First-principles data

rhombohedral Sm₃CeK₄S₈ [R-3m, no. 166] | r²SCAN+rVV10 | energy separation to the next valence band of the same spin 1.99 eV | energy spacing ΔE between the α- and β-spin valence-band tops 1.97 eV
orthorhombic Mn₂TlCl₅ [Cmcm, no. 63] | r²SCAN+U+rVV10 | energy separation to the next valence band of the same spin 0.00 eV
Rb3Mn2GeCl9 [P-3m1] | r²SCAN+U+rVV10 | energy separation to the next valence band of the same spin 0.98 eV
monoclinic MoAgCsBr₆ [C2, no. 5] | r²SCAN+U+rVV10 | energy separation to the next valence band of the same spin 0.00 eV
hexagonal GaCoNd₃S₇ [P6₃, no. 173] | r2SCAN | energy separation to the next valence band of the same spin 0.01 eV
monoclinic IrGaSr₂O₆ [P2₁/c, no. 14] | r2SCAN | energy separation to the next valence band of the same spin 0.00 eV
monoclinic InFe₂I₈ [Cm, no. 8] | r²SCAN+U+rVV10 | energy separation to the next valence band of the same spin 0.06 eV
RbBa2Cr2F11 [I4/mmm] | r²SCAN+U | energy separation to the next valence band of the same spin 0.00 eV